| Compound | Space group | Functional | Shortest Eu–As distance [Å] | Shortest Ba–As distance [Å] | Shortest Eu–I distance [Å] |
|---|---|---|---|---|---|
| BaEuAsI | R3m, No. 160 | r2SCAN+rVV10 | 3.05 | 3.21 | 3.45 |